DFT (PBE) gives InNiSb2 (P-4m2) a unit cell volume of 117.3 Å³ and a number of formula units Z of 1.
SCAN+rVV10 gives Ni3Zn (P4/mmm) a unit cell volume (Z = 1) of 43.20 Å³ and a volume per atom of 10.80 Å³.